Calculated properties

compound & symmetry & functional & remark & result \\
\hline
Rh₄MoTi₅ & P4/mmm & r²SCAN & - & ΔE_hull 50 meV per atom; cohesive energy per atom 5.78 eV atom⁻¹; density of states at the Fermi level 0.83 per eV per atom; band-structure Sommerfeld coefficient γ_band 19.5 mJ/(mol K²); mass per unit volume 8.31 g/cm^3 \\
Sc₆C₂S & P-31m & r²SCAN & - & ΔE_hull 50 meV per atom; cohesive energy per atom 5.55 eV atom⁻¹; density of states at the Fermi level 0.70 per eV per atom; band-structure Sommerfeld coefficient γ_band 14.76 mJ/(mol K²); mass per unit volume 3.17 g/cm^3 \\
Al₂Ni & P-3m1 & PBEsol+DMFT & - & coefficient of the T-linear term in the electronic heat capacity 3.027 mJ/(mol K²) \\
AlScGe & Cmcm & r2SCAN, quasi-harmonic to first order, at constant pressure, with the electrons' part, if any & - & r2SCAN isobaric heat capacity at room temperature 70.8 J/(mol K) \\
PdAg₃Cl₆F₂ & C2/m & r²SCAN & - & ΔE_hull 55 meV per atom; cohesive energy per atom 2.61 eV atom⁻¹; density of states at the Fermi level 0.20 per eV per atom; band-structure Sommerfeld coefficient γ_band 5.6 mJ/(mol K²); mass per unit volume 4.43 g/cm^3 \\
amorphous silver-tellurium-selenium (15 at.% Ag, 25 at.% Te and 60 at.% Se) & - & r2SCAN+rVV10 & a learned potential made the glass & S_vib at room temperature 5.68 k_B per atom; zero-point energy (ZPE) 20.3 meV per atom \\
Ni5CuAu3 & Imm2 & PBEsol+DMFT & - & coefficient of the T-linear term in the electronic heat capacity 92.97 mJ/(mol K²) \\
Ga₃ZnSr₆ & P2₁/m & r²SCAN & - & ΔE_hull 62 meV per atom; cohesive energy per atom 2.36 eV atom⁻¹; density of states at the Fermi level 0.89 per eV per atom; band-structure Sommerfeld coefficient γ_band 21.0 mJ/(mol K²); mass per unit volume 3.70 g/cm^3 \\